The (001) surface of tetragonal lutetium cobalt germanide (LuCo2Ge2) in No. 139 (terminated by a half layer of Lu, with Ge beneath) was studied in DFT (r2SCAN), where its shift of the outer Lu atoms toward the vacuum, relative to the slab midplane equals -0.54 Å.
The (001) surface of tetragonal hafnium cobalt silicide (HfCo2Si2) in No. 139 (terminated by a half layer of Hf, with Si beneath) was studied in DFT (r2SCAN), where its shift of the outer Hf atoms toward the vacuum, relative to the slab midplane equals -0.51 Å.
The (001) surface of monoclinic Ca2Sb2S5 in No. 14 (Sb-terminated, with S, Sb and S beneath) was studied in r2SCAN+rVV10, where its shift of the outer Sb atoms toward the vacuum, relative to the slab midplane equals -0.39 Å.
The (011) surface of orthorhombic Co-Ir compound Co4Ir5 in No. 71 (CoIr2-terminated, with Co2Ir beneath) was studied in DFT (r2SCAN), where its shift of the outer Ir atoms toward the vacuum, relative to the slab midplane equals 0.00 Å and its shift of the outer Co atoms toward the vacuum, relative to the slab midplane equals -0.11 Å.
The (100) surface of orthorhombic RuSrO3 (terminated by 2 O, with Sr beneath) was studied in DFT (r2SCAN), where its shift of the outer O atoms toward the vacuum, relative to the slab midplane equals -0.18 Å.
Within DFT (r2SCAN), the (010) surface of Ca2TiO4 in Pnma (ending in half a plane of Ca over O) is found to have a shift of the outer Ca atoms toward the vacuum, relative to the slab midplane of -0.30 Å.
Within r2SCAN+U, the (010) surface of monoclinic CoZnP2O7 in No. 14 (Zn-terminated, with Co beneath) is found to have a shift of the outer Zn atoms toward the vacuum, relative to the slab midplane of -0.43 Å.
The (11-23) surface of rhombohedral strontium zirconium oxide (Sr2Zr7O16) in No. 148 (terminated by 2 O, with 3 O beneath) was studied in DFT (r2SCAN), where its shift of the outer O atoms toward the vacuum, relative to the slab midplane equals 0.04 Å.
Within DFT (r2SCAN), the (110) surface of tetragonal Mg5SeS4 in No. 139 (Mg5SeS4-terminated, with Mg5SeS4 beneath) is found to have a shift of the outer Se atoms toward the vacuum, relative to the slab midplane of 0.29 Å and a shift of the outer S atoms toward the vacuum, relative to the slab midplane of 0.01 Å.
The (110) surface of cubic Au-Ga compound AuGa2 in No. 225 (terminated by a half layer of AuGa2, with AuGa2 beneath) was studied in DFT (r2SCAN), where its shift of the outer Au atoms toward the vacuum, relative to the slab midplane equals -0.33 Å and its shift of the outer Ga atoms toward the vacuum, relative to the slab midplane equals -0.28 Å.
Within DFT (r2SCAN), the (101) surface of beta-Ni4Mo (Ni-terminated, with Ni and Mo beneath) is found to have a shift of the outer Ni atoms toward the vacuum, relative to the slab midplane of -0.13 Å.
The (011) surface of orthorhombic lanthanum hafnium selenide (La2HfSe5) in No. 62 (La-terminated, with Se beneath) was studied in DFT (r2SCAN), where its shift of the outer La atoms toward the vacuum, relative to the slab midplane equals -0.30 Å.
Within r2SCAN+U, the (010) surface of monoclinic titanium vanadium oxide (TiVO4) in No. 12 (TiVO4-terminated, with TiVO4 beneath) is found to have a shift of the outer Ti atoms toward the vacuum, relative to the slab midplane of -0.10 Å and a shift of the outer V atoms toward the vacuum, relative to the slab midplane of -0.09 Å.
Within r2SCAN+rVV10, the (101) surface of tetragonal Zn-Sn-Bi compound ZnSnBi2 in No. 122 (terminated by a half layer of Bi, with Zn beneath) is found to have a shift of the outer Bi atoms toward the vacuum, relative to the slab midplane of -0.20 Å.
The (110) surface of B2 PtZr (PtZr-terminated, with PtZr beneath) was studied in DFT (r2SCAN), where its shift of the outer Zr atoms toward the vacuum, relative to the slab midplane equals 0.14 Å and its shift of the outer Pt atoms toward the vacuum, relative to the slab midplane equals -0.19 Å.
The (001) surface of HoZn3 in Pnma (ending in Ho over Zn) was studied in DFT (r2SCAN), where its shift of the outer Ho atoms toward the vacuum, relative to the slab midplane equals -0.09 Å.